Computed values

Task: estimate the DFT-r2SCAN result for Ra2EuMoO6 (space group Fm-3m).
Answer: bandgap calculated with spin–orbit coupling (SOC) 0.00 eV

Task: estimate the DFT-HSE06 result for Cu4AuSb (space group F-43m).
Answer: bandgap calculated with spin–orbit coupling (SOC) 0.00 eV

Task: estimate the r2SCANh result for Cd7InP16 (space group P1).
Answer: bandgap calculated with spin–orbit coupling (SOC) 1.06 eV, density 4.13 g/cc and ΔE vs. competing phases 46 meV per atom

Q: What does DFT-HSE06 give for Sc6Sb5As (space group C2/m)?
A: The bandgap calculated with spin–orbit coupling (SOC) is 0.00 eV.

Q: What does DFT-r2SCAN give for half-Heusler LiAuSb?
A: The bandgap calculated with spin–orbit coupling (SOC) is 0.00 eV.

Task: estimate the DFT-HSE06 result for Th2RuBr2 (space group R-3m).
Answer: bandgap calculated with spin–orbit coupling (SOC) 0.00 eV

Task: estimate the DFT-r2SCAN result for NiRh6Pt (space group P4/mmm).
Answer: bandgap calculated with spin–orbit coupling (SOC) 0.00 eV

Task: estimate the DFT-r2SCAN result for BaPtPb3 (space group I4mm).
Answer: bandgap calculated with spin–orbit coupling (SOC) 0.00 eV

Task: estimate the r2SCAN+rVV10 result for Ag2Sn3Se8 (space group C2/m).
Answer: bandgap calculated with spin–orbit coupling (SOC) 0.00 eV

Q: What does DFT-HSE06 give for ZrPtSn (space group P6_3mc)?
A: The bandgap calculated with spin–orbit coupling (SOC) is 0.00 eV.

Q: What does DFT-HSE06 give for a chemically disordered alloy of CuAl(S0.25Se0.75)2 (space group I-42d)?
A: The bandgap calculated with spin–orbit coupling (SOC) is 2.45 eV and the calculated band gap bowing parameter is 0.24 eV.

Task: estimate the DFT-r2SCAN result for BaAu2Zn2In (space group P-3m1).
Answer: bandgap calculated with spin–orbit coupling (SOC) 0.00 eV